Q: What does r2SCAN meta-GGA give for AuRhS2 in R-3m?
A: The unit cell volume (hexagonal axes, Z = 3) is 227.8 Å³.

Q: What does r2SCAN meta-GGA give for VZnGa2 in I-4m2?
A: The unit cell volume (8 atoms) is 115.2 Å³.

Q: What does r2SCAN+rVV10 give for Ca2GeSe2S2 in Ama2?
A: The unit cell volume is 675.1 Å³ and the number of atoms in the cell is 28.

Q: What does HSE06 hybrid DFT give for Ta2PtAl3 in R-3m?
A: The unit cell volume (hexagonal axes, 18 atoms) is 277.5 Å³.

Q: What does PET-MAD-S 1.6 (machine-learned potential) give for TiRuIrAl in P4mm?
A: The unit cell volume is 56.28 Å³ and the number of atoms in the cell is 4.

Task: estimate the EAM (force field) result for FeCoPtNi in Pmmm.
Answer: unit cell volume 46.91 Å³, number of formula units Z 1 and volume per atom 11.73 Å³

Task: estimate the r2SCAN+rVV10 result for CuHgBeAlTe4 in I-4.
Answer: unit cell volume (Z = 2) 439.4 Å³ and volume per atom 27.46 Å³

Q: What does r2SCAN meta-GGA give for ZrAlSi in I41/amd?
A: The unit cell volume (Z = 8) is 419.3 Å³.